Simulation summary

## Ca₅Ge₃ (calcium germanide) (I4/mcm)
r2SCAN results
unit cell volume (Z = 4): 876.2 Å³

## Sm-Ag-Zn compound SmAg₂Zn (R3̄m)
PBEsol results
unit-cell volume (hexagonal axes, 12 atoms): 257.8 Å³

## In3IBrCl (P21/m)
r2SCAN+rVV10 results
conventional cell volume (12 atoms): 388.4 Å³
volume per atom: 32.37 Å³

## Ca₂CdPt₄Ge₃ (calcium cadmium platinum germanide) (P4̄m2)
HISS results
conventional cell volume (Z = 1): 193.5 Å³

## Fe-Ni compound Fe₃Ni (Pm3̄n)
r2SCAN results
cell volume V: 93.20 Å³
number of atoms in the cell: 8

## ordered HfS₁.₄Se₀.₆ (Cm)
rVV10 results
unit cell volume: 710.9 Å³
number of atoms in the cell: 30

## MnSn₂F₆ (manganese tin fluoride) (P1)
r2SCAN results
volume of the unit cell: 276.8 Å³
number of formula units Z: 2

## GaSH (P1)
r2SCAN+D3(BJ) results
unit cell volume (6 atoms): 111.9 Å³
volume per atom: 18.66 Å³

## KNaHg2Br6 (R-3)
PBEsol results
cell volume V (hexagonal axes): 1042 Å³
number of formula units Z: 3
volume per atom: 34.75 Å³

## Mg₅ZnO₆ (magnesium zinc oxide) (P4/mmm)
PBE+U+D3(BJ) results
volume of the unit cell (12 atoms): 113.1 Å³

## ordered CuSr₀.₅Ca₀.₅MgSiN₃ (C2)
PBEsol results
unit-cell volume: 337.4 Å³
number of atoms in the cell: 28

## Sc2NiAl (Pmm2)
optB86b-vdW results
unit-cell volume (4 atoms): 70.03 Å³

## Ag₄In₂SnSb (silver indium tin antimonide) (Pm)
r2SCAN results
unit cell volume: 178.1 Å³
number of formula units Z: 1
volume per atom: 22.26 Å³

## InSiS₃ (C2/m)
r2SCAN+D3(BJ) results
unit cell volume (Z = 4): 444.0 Å³

## V₃NiN (vanadium nickel nitride) (Cmcm)
PBE results
unit cell volume (Z = 4): 225.2 Å³

## Cu-Al compound CuAl₃ (I4/mmm)
PBEsol results
conventional cell volume: 118.4 Å³
number of atoms in the cell: 8
volume per atom: 14.80 Å³

## InGa5P5As (P3m1)
PET-OMat-S+D3(BJ) (machine-learned potential) results
conventional cell volume: 258.0 Å³
number of atoms in the cell: 12

## FeHf₂₉N₄₀ (iron hafnium nitride) (C2/m)
r2SCAN results
unit-cell volume (140 atoms): 1821 Å³

## Mn-Ag-Al compound Mn₂Ag₃Al (P4mm)
PET-OMat-S (machine-learned potential) results
unit-cell volume (6 atoms): 96.69 Å³

## ordered Rb₂Zr₀.₅Ti₀.₅Bi₂ (I222)
r2SCAN+SOC results
cell volume: 884.4 Å³
number of atoms in the cell: 20

## In₄Sn₂SeS (I4̄)
PBE0-1/3 results
volume of the unit cell: 504.0 Å³
number of formula units Z: 2
volume per atom: 31.50 Å³

## BaNi₃As₃ (barium nickel arsenide) (Pm3̄)
r2SCAN results
cell volume V (14 atoms): 269.9 Å³

## calcium-ferrite-type CaGa₂O₄
r2SCAN results
conventional cell volume (Z = 4): 288.1 Å³
volume per atom: 10.29 Å³

## Ti-V-W-Mn compound TiVWMn (F4̄3m)
r2SCAN results
conventional cell volume: 219.7 Å³
number of formula units Z: 4
volume per atom: 13.73 Å³